Crystal, Space group, Case, Functional, Largest persistent on-site moment along one axis in the paramagnetic DMFT solution [μB], Largest unscreened (instantaneous) local moment along one axis within DMFT [μB]
Mn2O3, R-3, "double counting: following, kelvin: 600", "PBEsol+DMFT at 600 K, paramagnetic", 4.8, 4.81
vanadium(III) bromide, "C2/m, no. 12", "double counting: following, kelvin: 600", "PBEsol+DMFT at 600 K, paramagnetic", 2.1, 2.32